Computed values

1. Co2 Nb1 Sb2 V1 [#115]: r²SCAN formation energy from the elements -0.3 eV per atom
2. Ba1 Ga2 In2 Mg1 [#164]: MACE-MPA-0 (machine-learned potential) atomic volume 27 Å^3/atom
3. ThNp2F11 [Ibam]: r2SCAN+U PDOS(EF) of thorium 6d orbitals per eV per atom of Th 0.005, PDOS(EF) of thorium 5f orbitals per eV per atom of Th 0.007, PDOS(EF) of neptunium 6d orbitals per eV per atom of Np 0.019, PDOS(EF) of neptunium 5f orbitals per eV per atom of Np 2.39, PDOS(EF) of fluorine 2p orbitals per eV per atom of F 0.028
4. Ag2HgGeSeS3 [Pc]: r2SCAN+rVV10 B0 56 GPa
5. Nb1 Ni1 Zn1 [#194]: r²SCAN formation energy from the elements -0.2 eV per atom
6. F6 Tl1 U1 [#225]: r2SCAN+U minimum U–F interatomic distance 2.08 Å, minimum Tl–F interatomic distance 2.78 Å
7. F-43m AlSb(110) on F-43m InAs(110): r2SCAN+rVV10 work of separation per unit interface area 1.52 J m-2, minimum film–substrate interatomic distance 2.45 Å, interface dipole 0.05 eV
8. P63/m Si3N4(10-10) on R-3m RbPrSe2(0001): r2SCAN+rVV10 work of separation per unit area 0.47 J m-2, shortest distance across the interface 2.77 Å, interface dipole 3.11 eV
9. Ir2Al3 [P-4c2]: r²SCAN signed spin polarisation of the current (majority +, minority −) 0.00 %, minimum plasma frequency over all directions 2.68 eV, maximum plasma frequency over all directions 4.83 eV, resistivity × mean free path (ρλ) 23.3 10⁻¹⁶ Ω m², ρ × λ (best axis) 13.6 10⁻¹⁶ Ω m², resistivity–mean free path product along the least favorable axis 36.3 10⁻¹⁶ Ω m²
10. MgHf5N6 [C2/m]: GGA-PBEsol formation energy from the elements -1.9 eV per atom
11. In1 Pd9 Sn2 [#123]: r²SCAN N(EF) 0.56 per eV per atom
12. Al1 Cd1 O4 Rh1 [#91]: r²SCAN electric field gradient (EFG) Vzz at rhodium nuclei 1.84 ×10²¹ V/m², (Vxx − Vyy)/Vzz at the Rh site 0.48
13. Bi1 Mg1 Sb1 Sn1 [#160]: r²SCAN softest optical mode frequency at q = 0 (negative if unstable) 28.39 cm-1
14. P1 Sr1 [#189]: r2SCAN with spin–orbit coupling (remark: The undoped crystal's own electrons and holes change the coefficient by 10 μV/K or more up to 10¹⁹ per cm³ at 900 K, and the second set's often at heavier doping and lower temperature too. Those values hang on the gap, and on giving electrons and holes the same relaxation time. r2SCAN usually makes a gap too narrow. HSE06 gives these bands a gap of 1.12 eV) carrier concentration n = p in the undoped material at 600 K 3.6e+16 cm⁻³, carrier concentration n = p in the undoped material at 900 K 9e+17 cm⁻³
15. Mn3 O8 Pt1 [#166], at 300 K: r2SCAN+U+rVV10 third-order force as a percentage of the second-order force for classical thermal displacements 13, four-phonon share of heat-carrying phonon scattering in per cent 3, 100 × κC/(κP + κC) 0.00
16. RbTl2PaSe4 [P2/m]: r2SCAN+rVV10 shifted to the HSE06 gap theoretical absorption onset energy minus bandgap 0.80 eV, E_onset (direct absorption, α = 10/μm) 2.69 eV, α_direct at λ = 589 nm 1.3 per μm, ideal PCE at 0.5 μm absorber thickness (direct transitions only) 12.7 %
17. BaCa2Pd [Cmcm]: r²SCAN atomic volume 36 Å^3/atom
18. V2Te2O9 [Fdd2]: r²SCAN band-gap shift per unit pressure -50.1 meV/GPa, theoretical V(dE_g/dV) 1.96 eV, theoretical direct band gap deformation potential ∂Eg,dir/∂ln V 1.96 eV, modulus of hydrostatic compression 39.1 GPa
19. Br2 Ce1 Cs2 I4 [#12]: r2SCAN+rVV10 n(Cs 5p) per atom summed over filled states 6.0, normalized first moment of the occupied Cs 5p projected density of states about the VBM -7.27 eV, n(Ce 5d) per atom summed over filled states 2.1, n(Ce 4f) per atom summed over filled states 1.0, normalized first moment of the occupied Ce 4f projected density of states about the VBM -0.81 eV, n(I 5p) per atom summed over filled states 5.3
20. ordered TlBr0.8Cl0.2 [#71]: r2SCAN+rVV10 distance to the convex hull 36 meV atom⁻¹, E_coh per atom 2.87 eV per atom, density ρ 6.50 g/cm3, DFT+SOC formation energy -0.885 eV per atom
21. SrZr4(PO4)6 [R-3]: r²SCAN formation energy from the elements -3.0 eV per atom
22. PtSSe [C2/m]: HSE12 theoretical Eg^dir 1.469 eV
23. cubic PbSe (110) deposited on orthorhombic GeSe (001): r2SCAN+rVV10 work of separation per unit area 0.34 J m-2, shortest distance across the interface 2.54 Å, interface dipole -0.33 eV
24. Br6 Ca1 Rb2 Sr1 [#14]: r2SCAN+rVV10 average Bader volume per Rb atom 29.3 Å³, average Bader volume per Sr atom 19.1 Å³, average Bader volume per Ca atom 13.6 Å³, average Bader volume per Br atom 44.0 Å³